compound	symmetry	system	method	remark	result
Sc2Te5O13	P-1	-	r2SCAN+rVV10	-	c_v at 298 K 0.414 kJ/(kg K)
FeHBr4	Cc, No. 9	-	r2SCAN+U+rVV10	-	energy above the convex hull 76 meV per atom; mass per unit volume 3.62 g/cc
ScZn3GaSe6	R3m, No. 160	-	PET-OMAD-S+D3(BJ) (machine-learned potential)	-	cell volume per atom 22.3 Å^3/atom
Zn2SnTe4	P-42m, No. 111	-	HSE06	-	directional harmonic mean hole mass ⟨1/m_h*⟩⁻¹ 0.238 mₑ
LiAgC2	P-6m2, No. 187	-	r2SCAN	-	d_NN(C–C) 1.24 Å; closest Ag–C contact distance 2.04 Å; closest Li–C contact distance 2.26 Å
Na2CoSe2	Ibam, No. 72	double counting: following, kelvin: 600	r2SCAN+DMFT at 600 K	-	minimum of the magnetic-ion character at the VBM and at the CBM (DMFT, 0 if gapless or if the gap is set by a wide band) 53 %
Ba2Au4InSi3	P-4m2, No. 115	-	PBEsol	-	C33 122.2 GPa; C44 43.22 GPa; Poisson's ratio (Voigt–Reuss–Hill average) 0.319; v_L (polycrystal) 3.714 km s⁻¹; S-wave velocity of the polycrystalline material 1.913 km s⁻¹; Debye temperature from elastic wave velocities 228.5 K
Al2Ge2O7	C2/c, No. 15	H_i	DD-RSH-CAM	-	transition level (+/−) above E_v 6.26 eV; transition level (+/−) below E_c 1.68 eV
V2PtN	R-3m	-	r2SCAN	-	mean V Bader volume 8.7 Å3; mean Pt Bader volume 19.8 Å3; mean N Bader volume 9.4 Å3
Y2NBr2Cl	C2/m, No. 12	at 600 K	r2SCAN+rVV10	-	median free path of the heat carriers 11 nm; median group velocity v_g of the heat carriers 2.1 km s⁻¹; τ_median of heat-conducting phonons 5.2 ps
NaY2Te3	Immm	-	Meep, on r2SCAN+rVV10	-	wire-grid ER (365 nm) 18.1 dB; wire grid polariser transmission at 365 nm 72 %
Na2Sc2Sb2O	I4/mmm, No. 139	-	r2SCAN	-	shear modulus G 29 GPa; Young's modulus (Y) 74 GPa
ordered Zr0.5Ti0.5Mn	P4/mmm, No. 123	-	r2SCAN	-	net magnetic moment μ 0.98 Bohr magnetons per atom
NASICON-type CdZr4(PO4)6	-	-	r2SCAN	-	shear modulus G 45.4 GPa; Young's modulus (Y) 119 GPa; Poisson's ratio ν 0.32; mass per unit volume 3.42 g/cc; inverse volume compressibility 104 GPa; universal anisotropy 0.26
CsZnTlF4	Fmm2, No. 42	-	LDA	-	cell volume per atom 16.3 Å^3/atom
TiCu3Si3	Cmcm, No. 63	-	r2SCAN	-	cell volume per atom 12.7 Å^3/atom
amorphous germanium-antimony-selenium-sulfur (12 at.% Ge, 11 at.% Sb, 51.6 at.% Se and 25.4 at.% S)	-	-	a learned potential	-	ρ_mass 3.882 g/cc; number density n 32.933 atoms/nm³
Pd2Zn5	C2/c, No. 15	-	r2SCAN	-	N(E_F) 0.28 per eV per atom
amorphous Si25Te50Se25	-	-	r2SCAN+rVV10	a learned potential made the glass; this method failed its lab check; its conductivities tend to be low	κ_AF at 300 K 0.118 W m⁻¹ K⁻¹; heat diffusivity at 300 K 0.106 mm²/s
Ba2MgAs2	Cmc21, No. 36	-	HSE06 + spin-orbit coupling	-	Seebeck coefficient S of the undoped material at 900 K -325 μV K⁻¹
La3Zn4Sn2	C2/m, No. 12	-	r2SCAN	metallic, and in good metals electrons carry most of the heat	bulk/shear modulus ratio 1.65; speed of sound (longitudinal) 4.11 km s⁻¹; transverse sound velocity 2.38 km s⁻¹; v_m 2.64 km s⁻¹; T_D 268 K; minimum lattice thermal conductivity 0.57 W m⁻¹ K⁻¹
Ce2Pt2Cd	P4/mbm, No. 127	-	r2SCAN	-	formation enthalpy -1.03 eV atom⁻¹
La4C2S	R-3m, No. 166	-	r2SCAN+rVV10	-	energy above the convex hull 34 meV per atom; cohesive energy of the solid 5.92 eV atom⁻¹; mass per unit volume 5.64 g/cc
Y3CoC4	P-1, No. 2	-	r2SCAN	-	volume-normalized absorption cross section of a small nanosphere in water (400–700 nm) 20 μm²/μm³; volume-normalized absorption cross section of a small nanosphere in water (700–1350 nm) 6.0 μm²/μm³
beta-Co2As2O7	C2/m	-	r2SCAN+U	-	slope of E_g versus pressure 9.3 meV/GPa; computed change in band gap per unit volumetric strain -1.12 eV; computed change in the smallest direct energy gap per unit volumetric strain -1.49 eV; log-log slope of magnetic moment versus volume 0.06; inverse volume compressibility 121 GPa
Ti2CrB6	P6/mmm, No. 191	-	r2SCAN	-	bulk modulus B 249 GPa
NaPt2Ga2	P4/mbm, No. 127	-	r2SCAN	-	principal EFG component V_zz at the Na site 1.97 ×10²¹ V/m²; Na quadrupolar asymmetry parameter η_Q 0.00; unsigned quadrupole coupling constant (QCC) of Na 4.96 MHz; frequency of the uppermost Na NQR line 2.48 MHz; principal EFG component V_zz at the Ga site -3.74 ×10²¹ V/m²; Ga quadrupolar asymmetry parameter η_Q 0.04
SrMgB2O5	P21/c	(100) surface, ending in O over O and SrB	r2SCAN	-	surface formation energy 0.60 J m-2
RbAuUSe3	Cmcm	-	r2SCAN+rVV10	-	energy above the convex hull 0.0 meV per atom; cohesive energy of the solid 4.36 eV atom⁻¹; mass per unit volume 7.48 g/cc
WBO4	Amm2, No. 38	-	r2SCAN+U	-	shear modulus G 120 GPa; Young's modulus (Y) 297 GPa
AcInIO6	P312, No. 149	-	HSE06	-	computed minimum direct band gap 3.08 eV
amorphous arsenic-selenium-sulfur (45 at.% As, 38 at.% Se and 17 at.% S)	-	-	r2SCAN+rVV10	a learned potential made the glass	mass density ρ_m 4.111 g/cc; Young's modulus (Y) 16.194 GPa; average CN 2.460; mean nearest-neighbour bond distance 2.395 Å; energy of formation -0.039 eV atom⁻¹